Computed values

Cu1 Li1 O2 (C2/m)
functional: r2SCAN+U+rVV10, harmonic
vibrational entropy at 298 K by r2SCAN+U: 68.0 J/(mol K)
lowest phonon among the waves that double the cell (negative if imaginary) by r2SCAN+U: 78 cm⁻¹
ratio of the lowest phonon gap's upper edge to its lower (1 if there is no gap) by r2SCAN+U: 1.02
highest phonon at Γ without the LO shift by r2SCAN+U: 670 cm⁻¹
most imaginary phonon (negative, or 0 if there is none) by r2SCAN+U: 0 cm⁻¹
lowest optical phonon at Γ (negative if imaginary) by r2SCAN+U: 163 cm⁻¹

lithium metatitanate (Li2TiO3) (Fddd)
functional: r2SCAN+U, harmonic
vibrational entropy at 298 K by r2SCAN+U: 91.8 J/(mol K)
lowest phonon among the waves that double the cell (negative if imaginary) by r2SCAN+U: 68 cm⁻¹
ratio of the lowest phonon gap's upper edge to its lower (1 if there is no gap) by r2SCAN+U: 1
highest phonon at Γ without the LO shift by r2SCAN+U: 739 cm⁻¹
most imaginary phonon (negative, or 0 if there is none) by r2SCAN+U: 0 cm⁻¹
lowest optical phonon at Γ (negative if imaginary) by r2SCAN+U: 92 cm⁻¹
measured: Li2TiO3 (C2/c): standard entropy = 21.93 cal/(mol K) (298 K)

Ca2FeMo3O12 (C2/c)
functional: harmonic phonons (r2SCAN+U, with PBEsol+U's Born charges)
vibrational entropy at 298 K by r2SCAN+U: 371 J/(mol K)
harmonic heat capacity at 298 K by r2SCAN+U: 337 J/(mol K)
lowest phonon among the waves that double the cell (negative if imaginary) by r2SCAN+U: 17 cm⁻¹
ratio of the lowest phonon gap's upper edge to its lower (1 if there is no gap) by r2SCAN+U: 1.58
highest phonon at Γ without the LO shift by r2SCAN+U: 905 cm⁻¹
most imaginary phonon (negative, or 0 if there is none) by r2SCAN+U: 0 cm⁻¹

CoMoO3(SeO3)·H2O (P-1)
functional: harmonic phonons (r2SCAN+U, with PBEsol+U's Born charges)
vibrational entropy at 298 K by r2SCAN+U: 212 J/(mol K)
harmonic heat capacity at 298 K by r2SCAN+U: 199 J/(mol K)
lowest phonon among the waves that double the cell (negative if imaginary) by r2SCAN+U: 30 cm⁻¹
ratio of the lowest phonon gap's upper edge to its lower (1 if there is no gap) by r2SCAN+U: 1.05
highest phonon at Γ without the LO shift by r2SCAN+U: 3435 cm⁻¹
most imaginary phonon (negative, or 0 if there is none) by r2SCAN+U: 0 cm⁻¹